Calculations on CrIn2KCl6 in P21/c, no. 14 with r²SCAN+U+rVV10 yield an on-site magnetic moment m_Cr of 2.74 μ_B.
With r2SCAN meta-GGA, we obtain for K2Zr6O13 in C2/m a mean atoms-in-molecules (AIM) charge on K of 0.88 e, a mean atoms-in-molecules (AIM) charge on Zr of 2.64 e and a mean atoms-in-molecules (AIM) charge on O of -1.35 e.